BaRu2Si2 (Fddd) | r²SCAN | net magnetic moment: 0.00 μB/formula unit
C3H4O2N2 (C2/c) | r2SCAN+rVV10 | net magnetic moment: 0.00 μB/formula unit